Calculated properties

| Formula | Space group | Functional | Remark | Result |
|---|---|---|---|---|
| Mg$_2$Zn$_2$SeTe$_3$ | P$\bar{4}$m2 | MACE-MPA-0 (machine-learned potential) | - | cell volume (8 atoms) 243.8 Å³; volume per atom 30.48 Å³ |
| Ir$_3$AlB (iridium aluminum boride) | R$\bar{3}$m | MACE-MPA-0 (machine-learned potential) | - | cell volume (hexagonal axes, 30 atoms) 415.6 Å³ |
| Cd6Se4TeS | C222 | DFT-LDA | - | cell volume (24 atoms) 651.9 Å³ |
| Au2Cu | P63/mmc | EAM (force field) | - | cell volume 92.09 Å³; number of atoms in the cell 6; volume per atom 15.35 Å³ |
| Ca6MnO8 | Fm-3m | r2SCAN meta-GGA | - | cell volume (60 atoms) 823.2 Å³ |
| LuVO4 | P2/c | DFT (PBEsol) | - | cell volume (Z = 2) 129.6 Å³; volume per atom 10.80 Å³ |
| LaNiGe | I41md | r2SCAN meta-GGA | - | cell volume (Z = 4) 253.5 Å³ |
| intermetallic Ni$_3$Sn | P6$_3$/mmc | vdW-DF3-opt1 | - | cell volume 100.1 Å³; number of formula units Z 2; volume per atom 12.51 Å³ |
| Cu3HgI3 | C2/m | r2SCAN+rVV10 | - | cell volume (28 atoms) 848.1 Å³ |
| TlLu$_2$GaS$_4$ (thallium lutetium gallium sulfide) | R$\bar{3}$m | HSE06 hybrid DFT | - | cell volume (hexagonal axes) 582.7 Å³; number of atoms in the cell 24 |
| MoSi$_2$ (moly disilicide) | P4/mmm | r2SCAN meta-GGA | - | cell volume (3 atoms) 49.02 Å³ |
| anatase titanium(IV) oxide | - | MACE-MPA-0 (machine-learned potential) | - | cell volume (12 atoms) 141.7 Å³; volume per atom 11.81 Å³ |
| intermetallic LaCo$_2$ | P6/mmm | r2SCAN meta-GGA | - | cell volume (Z = 1) 59.25 Å³ |
| PbHgSSe | P4/mmm | PET-OMat-S (machine-learned potential) | - | cell volume 103.7 Å³; number of atoms in the cell 4; volume per atom 25.93 Å³ |
| intermetallic Ba$_2$Au$_3$Zn$_6$ | P$\bar{6}$2m | r2SCAN meta-GGA | - | cell volume (Z = 1) 243.6 Å³ |
| K$_2$HgSiS$_2$Se$_2$ | C2 | DFT-LDA | - | cell volume 385.5 Å³; number of formula units Z 2 |
| AsS2 | C2/m | HSE06+D3(BJ) | - | cell volume (Z = 4) 231.0 Å³ |
| HfMoO$_5$ (hafnium molybdenum oxide) | Amm2 | DFT (PBE) | - | cell volume (14 atoms) 201.4 Å³ |
| BiInS$_2$ (bismuth indium sulfide) | P2$_1$/m | r2SCAN meta-GGA | - | cell volume 215.7 Å³; number of atoms in the cell 8 |
| LiV$_2$F$_7$ (lithium vanadium fluoride) | C222$_1$ | r2SCAN+rVV10 | - | cell volume (40 atoms) 433.6 Å³ |
| MnGe$_4$Se$_5$ | I4 | HISS | not the ground state | cell volume 460.2 Å³; number of formula units Z 2 |
| intermetallic Co$_7$FeNi$_8$ | Fmmm | MEAM (force field) | - | cell volume (64 atoms) 709.1 Å³ |
| intermetallic Li$_3$Sn | Fm$\bar{3}$m | r2SCAN meta-GGA | - | cell volume 283.2 Å³; number of atoms in the cell 16 |
| intermetallic YZnSn$_2$ | P4/nmm | r2SCAN meta-GGA | - | cell volume 185.9 Å³; number of atoms in the cell 8 |
| Ge$_3$MoO$_6$ | P$\bar{3}$1c | r2SCAN+U | - | cell volume (Z = 4) 618.0 Å³; volume per atom 15.45 Å³ |
| Sr$_2$NCl (strontium nitride chloride) | R$\bar{3}$m | DFT (PBEsol) | - | cell volume (hexagonal axes) 269.4 Å³; number of atoms in the cell 12; volume per atom 22.45 Å³ |
| In2PAs | Pmn21 | r2SCAN+rVV10 | - | cell volume 214.3 Å³; number of formula units Z 2; volume per atom 26.79 Å³ |
| Pb2HgSnTe4 | R3m, #160 | DFT (PBEsol) | - | cell volume (hexagonal axes, Z = 3) 747.4 Å³; volume per atom 31.14 Å³ |
| WSe$_2$ (tungsten(IV) selenide) | P6$_3$mc | PET-OMat-S+D3(BJ) (machine-learned potential) | - | cell volume 240.0 Å³; number of atoms in the cell 12 |
| Zr$_2$SiGe | Pmn2$_1$ | HSE03 | - | cell volume 144.6 Å³; number of formula units Z 2; volume per atom 18.08 Å³ |
| ScCd$_2$BiO$_6$ (scandium cadmium bismuth oxide) | R3 | DFT (PBEsol) | - | cell volume (hexagonal axes, 30 atoms) 386.4 Å³ |
| Sn2(PO4)I | Ama2 | r2SCAN+rVV10 | - | cell volume 649.0 Å³; number of formula units Z 4 |